Calculated properties

## Ti2MoRu (space group P4/mmm)
DFT (PBEsol) results
cell volume: 58.81 Å³
number of formula units Z: 1
volume per atom: 14.70 Å³

## orthorhombic LaInO3 (space group Pnma)
DFT (PBEsol) results
unit-cell volume: 278.4 Å³
number of atoms in the cell: 20

## MgAl2 (space group Fd-3m)
DFT (PBEsol) results
cell volume V (24 atoms): 444.2 Å³

## Ba2BiNbO6 (space group R-3)
MS1 results
cell volume V (hexagonal axes, Z = 3): 476.7 Å³

## Hg4P6N12O (space group I-43m)
DFT-LDA results
unit cell volume: 581.6 Å³
number of formula units Z: 2

## Sr2Ir3Pt3B4 (space group P6/mmm)
r2SCAN meta-GGA results
cell volume V: 169.8 Å³
number of formula units Z: 1
volume per atom: 14.15 Å³

## PtBS (space group P21/c)
r2SCAN meta-GGA results
volume of the conventional unit cell: 162.4 Å³
number of atoms in the cell: 12

## 2H-copper scandium oxide
r2SCAN meta-GGA results
volume of the conventional unit cell (8 atoms): 101.7 Å³

## HfPtS4 (space group P2/m)
rev-vdW-DF2 results
cell volume: 122.6 Å³
number of atoms in the cell: 6
volume per atom: 20.43 Å³

## GdPt3P (space group P4/nmm)
r2SCAN meta-GGA results
unit cell volume: 176.6 Å³
number of formula units Z: 2

## SiZr2GeO8 (space group P-4m2)
DFT (PBEsol) results
volume of the conventional unit cell: 123.3 Å³
number of formula units Z: 1

## Ti2TaOs (space group P4/mmm)
MACE-MPA-0 (machine-learned potential) results
volume of the unit cell (4 atoms): 64.28 Å³

## L12 Ni3Fe (space group Pm-3m)
optB88-vdW results
volume of the conventional unit cell: 44.38 Å³
number of formula units Z: 1

## Hf4RuRh3 (space group I4/mmm)
r2SCAN meta-GGA results
cell volume V (16 atoms): 274.1 Å³
volume per atom: 17.13 Å³

## HgMgSe2 (space group R3m)
r2SCAN meta-GGA results
conventional cell volume (hexagonal axes): 334.4 Å³
number of formula units Z: 3

## RhAsO4 (space group I41md)
r2SCAN meta-GGA results
conventional cell volume (24 atoms): 239.8 Å³

## K2NaLiZn2S4 (space group C222)
PET-OMAD-S (machine-learned potential) results
cell volume: 424.9 Å³
number of formula units Z: 2

## titanium orthosilicate (TiSiO4) (space group Cmmm)
DFT (PBE) results
conventional cell volume: 112.5 Å³
number of formula units Z: 2

## Ti3InN (space group Pm-3m)
r²SCAN+rVV10 results
cell volume (5 atoms): 73.25 Å³

## TiTaC (space group P3m1)
r2SCAN meta-GGA results
conventional cell volume (Z = 1): 40.23 Å³

## BeCu2GeTe4 (space group I-42m)
r2SCAN meta-GGA results
unit-cell volume (Z = 2): 411.0 Å³

## CsMnF6 (space group R-3m)
r2SCAN meta-GGA results
remark: doubtful
unit-cell volume (hexagonal axes, 24 atoms): 407.5 Å³

## TaTi3Si4 (space group Pm)
HSEsol results
unit cell volume: 115.1 Å³
number of atoms in the cell: 8

## BaSrZr2O6 (space group P4/mmm)
r2SCAN meta-GGA results
unit-cell volume: 145.9 Å³
number of atoms in the cell: 10
volume per atom: 14.59 Å³

## Ba2LaNbO6 (space group C2/m)
HSE06 hybrid DFT results
unit cell volume (Z = 2): 320.3 Å³

## KAg3Se2 (space group C2/m)
DFT (PBE) results
volume of the unit cell: 597.5 Å³
number of formula units Z: 4

## V2MoAl (space group P42/mmc)
DFT (PBEsol) results
volume of the unit cell: 111.7 Å³
number of atoms in the cell: 8

## LiMgN (space group F-43m)
PET-OMat-S (machine-learned potential) results
unit cell volume: 125.5 Å³
number of atoms in the cell: 12
volume per atom: 10.46 Å³

## Al5P4As (space group I-4m2)
GFN1-xTB (tight binding) results
unit cell volume: 429.5 Å³
number of formula units Z: 2
volume per atom: 21.47 Å³

## Au3BiSe4 (space group C2/m)
r2SCAN meta-GGA results
unit-cell volume (Z = 2): 378.8 Å³

## Ga2LuAlO6 (space group R3)
MACE-MPA-0 (machine-learned potential) results
unit cell volume (hexagonal axes): 312.7 Å³
number of formula units Z: 3

## NbP5O15 (space group C2)
r2SCAN meta-GGA results
volume of the unit cell (42 atoms): 581.3 Å³